First-principles data

AgTeBr4 (Cccm, no. 66) | r²SCAN+rVV10 | L* (CIELAB colour): 70 | a* value: 5 | color parameter b*: 14 | CIELAB chroma: 15
K2AlInO4 (P2/m) | evGW0@r²SCAN | computed band gap: 5.17 eV